VWAl (space group No. 63)
functional: DFT-r2SCAN
cohesion energy: 5.56 eV/atom
density of states at the Fermi energy: 0.37 per eV per atom
bare linear specific-heat coefficient γ_b: 2.58 mJ/(mol K²)
theoretical density: 9.99 g cm⁻³
ΔE_f with SOC: -0.137 eV/atom

V4Ga3Al2 (space group No. 12)
functional: DFT-r2SCAN
cohesion energy: 4.07 eV/atom
density of states at the Fermi energy: 0.29 per eV per atom
bare linear specific-heat coefficient γ_b: 6.21 mJ/(mol K²)
theoretical density: 5.95 g cm⁻³

La2Th (space group I4/mmm)
functional: DFT-r2SCAN
cohesion energy: 4.61 eV/atom
density of states at the Fermi energy: 0.98 per eV per atom
bare linear specific-heat coefficient γ_b: 6.93 mJ/(mol K²)
theoretical density: 7.99 g cm⁻³
ΔE_f with SOC: -0.005 eV/atom

Mg2In6Sn (space group No. 12)
functional: DFT-r2SCAN
cohesion energy: 2.36 eV/atom
density of states at the Fermi energy: 0.43 per eV per atom
bare linear specific-heat coefficient γ_b: 9.09 mJ/(mol K²)
theoretical density: 6.17 g cm⁻³
ΔE_f with SOC: -0.020 eV/atom

K2UNp2Te6 (space group No. 12)
functional: r2SCAN+rVV10
cohesion energy: 4.26 eV/atom
density of states at the Fermi energy: 0.09 per eV per atom
bare linear specific-heat coefficient γ_b: 2.4 mJ/(mol K²)
theoretical density: 6.02 g cm⁻³
ΔE_f with SOC: -1.254 eV/atom

SrLa2Ir (space group No. 160)
functional: DFT-r2SCAN
cohesion energy: 4.71 eV/atom
density of states at the Fermi energy: 0.74 per eV per atom
bare linear specific-heat coefficient γ_b: 7.00 mJ/(mol K²)
theoretical density: 5.80 g cm⁻³
ΔE_f with SOC: -0.492 eV/atom

V3AlH3 (space group Pm-3n)
functional: DFT-r2SCAN
cohesion energy: 3.81 eV/atom
density of states at the Fermi energy: 0.33 per eV per atom
bare linear specific-heat coefficient γ_b: 5.46 mJ/(mol K²)
theoretical density: 4.89 g cm⁻³

Mg2In8Sn (space group C2/m)
functional: DFT-r2SCAN
cohesion energy: 2.37 eV/atom
density of states at the Fermi energy: 0.43 per eV per atom
bare linear specific-heat coefficient γ_b: 11.1 mJ/(mol K²)
theoretical density: 6.25 g cm⁻³
ΔE_f with SOC: -0.020 eV/atom